Calculated properties

We ran GGA-PBEsol on MgRbCsSe₂ in I4̄m2, no. 119 and found that its median energy of optical excitations is 4.480 eV. When Lu2TaNbO8 in P2 (on the lattice of Gd2TaNbO8) is calculated with r2SCAN meta-GGA, the median energy of optical excitations is 8.690 eV. When Sb2Te3 in P21/m is calculated with rev-vdW-DF2, the median energy of optical excitations is 1.278 eV. We ran SCAN+rVV10 on ZrPbSe₃ in Pm3̄m, no. 221 and found that its median energy of optical excitations is 2.178 eV.